Simulation summary

Lu2S3 in R-3
functional: r2SCAN+rVV10
volume of the conventional unit cell (hexagonal axes): 725.2 Å³
number of atoms in the cell: 30
volume per atom: 24.17 Å³

Au5Cu3 in P4/mmm
functional: r2SCAN meta-GGA
volume of the conventional unit cell: 122.4 Å³
number of formula units Z: 1

Pb2CGe in P-4m2
functional: PET-OMat-S (machine-learned potential)
volume of the conventional unit cell (8 atoms): 207.0 Å³
volume per atom: 25.87 Å³

VNbWRu3 in P4mm
functional: PET-MAD-S 1.6 (machine-learned potential)
volume of the conventional unit cell (6 atoms): 88.37 Å³

MoPtGa in Cmmm
functional: SevenNet-l3i5 (machine-learned potential)
volume of the conventional unit cell (Z = 4): 182.7 Å³
volume per atom: 15.23 Å³

manganese aluminum in P4/mmm
functional: BEEF-vdW
volume of the conventional unit cell (Z = 1): 25.57 Å³

IrTaO5 in P2_1/c
functional: r2SCAN+rVV10
volume of the conventional unit cell (Z = 8): 630.6 Å³
volume per atom: 11.26 Å³

2H-tantalum disulfide
functional: vdW-DF-cx
volume of the conventional unit cell (Z = 2): 114.2 Å³

aluminum in I4/mmm
functional: r2SCAN meta-GGA
volume of the conventional unit cell (2 atoms): 32.70 Å³

KIn3P2Te2 in P-4m2
functional: N12
volume of the conventional unit cell (Z = 1): 262.5 Å³

PbCdSeTe in R3m
functional: PET-OMat-S (machine-learned potential)
volume of the conventional unit cell (hexagonal axes): 351.7 Å³
number of formula units Z: 3

CsNi2Cu2As2 in R-3m
functional: r2SCAN meta-GGA
volume of the conventional unit cell (hexagonal axes): 391.4 Å³
number of formula units Z: 3

hexagonal YGaO3 in P63cm
functional: r2SCAN meta-GGA
volume of the conventional unit cell (Z = 6): 369.8 Å³

sodium tetrafluoroaluminate in Cmcm
functional: r2SCAN+rVV10
volume of the conventional unit cell (24 atoms): 278.9 Å³
volume per atom: 11.62 Å³

indium(I) bromide in Pm-3m
functional: DFT (PBE)
volume of the conventional unit cell (Z = 1): 64.26 Å³
volume per atom: 32.13 Å³

Mg3Hf2 in R-3m
functional: r2SCAN meta-GGA
volume of the conventional unit cell (hexagonal axes, Z = 3): 339.8 Å³
volume per atom: 22.65 Å³

Pb4SeTe3 in P-1
functional: DFT (PBEsol)
volume of the conventional unit cell: 255.2 Å³
number of formula units Z: 1

gamma-Cu3Sn in Fm-3m
functional: r2SCAN meta-GGA
volume of the conventional unit cell: 225.0 Å³
number of formula units Z: 4

GdBi31O16Se32 in P1
functional: r2SCAN+rVV10
volume of the conventional unit cell: 1937 Å³
number of formula units Z: 1

4H-germanium carbide
functional: GFN1-xTB (tight binding)
volume of the conventional unit cell: 99.40 Å³
number of formula units Z: 4

ScNaV2O7 in C2
functional: PET-OMat-S (machine-learned potential)
volume of the conventional unit cell: 312.8 Å³
number of formula units Z: 2

La2WO6 in R-3
functional: DFT (PBE)
volume of the conventional unit cell (hexagonal axes, Z = 3): 555.3 Å³

MnP-type PdGe in Pnma
functional: DFT (PBEsol)
volume of the conventional unit cell: 126.6 Å³
number of atoms in the cell: 8

LiBrF4 in I-4
functional: rev-vdW-DF2
volume of the conventional unit cell (12 atoms): 182.6 Å³

Ag3PdNi in P2/m
functional: SevenNet-0 (machine-learned potential)
volume of the conventional unit cell (10 atoms): 159.3 Å³

Rb2Pt in Fm-3m
functional: LAK
volume of the conventional unit cell (Z = 4): 510.0 Å³

InAl3N3As in P3m1
functional: optB88-vdW
volume of the conventional unit cell: 119.1 Å³
number of atoms in the cell: 8

ZnHfF6 in R-3
functional: r2SCAN meta-GGA
volume of the conventional unit cell (hexagonal axes): 347.7 Å³
number of formula units Z: 3

Mn3CoRu4 in P63/mmc
functional: r2SCAN meta-GGA
volume of the conventional unit cell: 211.4 Å³
number of atoms in the cell: 16

BiGaO3 in Cm
functional: r2SCAN+D4
volume of the conventional unit cell (Z = 2): 128.3 Å³

CI3F3Ge in C2/m
functional: HSE06+D3
volume of the conventional unit cell (32 atoms): 1027 Å³

BST50 in P4/mmm
functional: rigid-ion Morse (force field)
volume of the conventional unit cell (10 atoms): 124.5 Å³
volume per atom: 12.45 Å³